DFT results

## BaNb7O9 in P4/mmm, interstitial Al
r2SCAN results
Al binding energy (one added atom): -1.89 eV
insertion voltage for a single Al atom: -0.63 V
volume change on inserting one Al atom: 12.9 Å3
change in total magnetic moment of the cell on adding one Al atom: 0.00 Bohr magnetons